{"compound": "rocksalt GeSe", "method": "LDA+SOC", "volume of the unit cell (8 atoms) [Å³]": 169.1}
{"compound": "rhombohedral B2 Ba1 O4", "space_group": "R-3c", "method": "DFT-r2SCAN", "volume of the unit cell (hexagonal axes, 126 atoms) [Å³]": 1793, "volume per atom [Å³]": 14.23}
{"compound": "YZrSe2", "space_group": "R-3m", "method": "DFT-r2SCAN", "volume of the unit cell (hexagonal axes) [Å³]": 266.9, "number of atoms in the cell": 12, "volume per atom [Å³]": 22.24}
{"compound": "hexagonal La1 Sn3", "space_group": "P6_3/mmc", "method": "DFT-r2SCAN", "volume of the unit cell [Å³]": 225.0, "number of atoms in the cell": 8}